Simulation summary

| Crystal | Space group | Method | Remark | Result |
|---|---|---|---|---|
| double perovskite Sr2MgOsO6 | - | DFT (r2SCAN) | may be too low, without LO-TO splitting | maximum phonon frequency 818 cm^-1 |
| ZrVF6 | Fm-3m | r²SCAN+U | - | maximum phonon frequency 639 cm^-1; highest zone-centre LO frequency 639 cm^-1; average phonon frequency 274 cm^-1; θD (from mean phonon frequency) 525 K; maximum phonon gap 156 cm^-1; energy of zero-point lattice vibrations 50.9 meV/atom |
| Fe1 Mg1 O12 P4 | C2/c | r²SCAN+U | - | maximum phonon frequency 1378 cm^-1; highest zone-centre LO frequency 1370 cm^-1; average phonon frequency 529 cm^-1; θD (from mean phonon frequency) 1014 K; maximum phonon gap 105 cm^-1; energy of zero-point lattice vibrations 98.3 meV/atom |
| AlCr2VO6 (aluminum chromium vanadium oxide) | R3 | r²SCAN+U | - | maximum phonon frequency 738 cm^-1; highest zone-centre LO frequency 732 cm^-1; average phonon frequency 432 cm^-1; θD (from mean phonon frequency) 828 K; maximum phonon gap 6 cm^-1; energy of zero-point lattice vibrations 80.3 meV/atom |
| Mn3Ge (manganese germanide) | Pmmn | DFT (r2SCAN) | - | maximum phonon frequency 272 cm^-1; average phonon frequency 175 cm^-1; θD (from mean phonon frequency) 337 K; maximum phonon gap 0 cm^-1; energy of zero-point lattice vibrations 32.6 meV/atom; cV(298 K) 0.394 kJ/(kg K) |
| Sr2PtTiO6 | P21/c | DFT (r2SCAN) | - | maximum phonon frequency 808 cm^-1; average phonon frequency 325 cm^-1; θD (from mean phonon frequency) 623 K; maximum phonon gap 101 cm^-1; energy of zero-point lattice vibrations 60.4 meV/atom; cV(298 K) 0.386 kJ/(kg K) |
| KNH2SO3 | Pbcm | DFT (r2SCAN) | - | maximum phonon frequency 3492 cm^-1; highest zone-centre LO frequency 3492 cm^-1; average phonon frequency 789 cm^-1; θD (from mean phonon frequency) 1514 K; maximum phonon gap 1797 cm^-1; energy of zero-point lattice vibrations 146.8 meV/atom |